DFT results

1. BaBO2(OH) (P21/c): r2SCAN meta-GGA shortest H–O distance 1.01 Å, shortest B–O distance 1.35 Å, shortest Ba–O distance 2.66 Å
2. Sc2Si (Pnma): r2SCAN meta-GGA rigidity modulus 50.0 GPa, Young modulus 125 GPa, transverse contraction ratio 0.25, volumetric mass density 3.19 g/cm3, bulk modulus B 84.1 GPa, universal anisotropy index A^U 0.15
3. EuB4O7 (Pmn2_1), calculated at 600 K: r2SCAN meta-GGA frequency at 50% cumulative lattice thermal conductivity 88 cm-1, frequency at 90% cumulative lattice thermal conductivity 583 cm-1
4. tetragonal SrHfO3 (I4/mcm): r2SCAN meta-GGA hole effective mass in the ab plane 3.0 m_0, c-axis hole effective mass 1.7 m_0
5. Ti5VGa3 (P63/mcm): r2SCAN meta-GGA Ga NQCC (absolute value) 7.77 MHz, highest zero-field quadrupole resonance frequency of the Ga nuclei 4.13 MHz
6. Ag3BrCl3 (P2_1/m): r²SCAN+rVV10 hyperbolic bandwidth 1.19 eV, mean imaginary dielectric constant ε₂ due to interband transitions at wavelengths of 800 to 2500 nm 9.9
7. Mg2RhCu3 (R-3m): r2SCAN meta-GGA formation energy -0.22 eV atom⁻¹
8. Sr2CrF6 (P4_2/mnm): r²SCAN+U (remark: has imaginary modes) largest imaginary phonon frequency -125 cm-1, high-frequency edge of the phonon DOS 476 cm-1, frequency of the highest longitudinal optical (LO) mode at the Γ point 475 cm-1
9. CrTaNbO6 (P42nm): PBEsol+U C11 297 GPa, C12 207 GPa, C13 171 GPa, C33 389 GPa, C44 106 GPa, C66 221 GPa
10. CaScBO4 (P2_1/m): r2SCAN meta-GGA electron DOS effective mass 2.1 m_0, effective DOS Nc (T = 300 K) 7.5e+19 cm^-3, spacing of the two lowest CBs 1.01 eV, hole eff. mass 1.8 m_0, valence-band density-of-states effective mass 3.3 m_0, effective density of states at the valence band edge at 300 K 1.5e+20 cm^-3
11. CsPbBiCl6 (P312): r2SCAN meta-GGA formation energy -1.51 eV atom⁻¹
12. Pd2TeSe2 (P21/m): r2SCAN meta-GGA spectral reflectance R(λ) at 450 nm 50 %, spectral reflectance R(λ) at 550 nm 56 %, spectral reflectance R(λ) at 633 nm 59 %, spectral reflectance R(λ) at 650 nm 59 %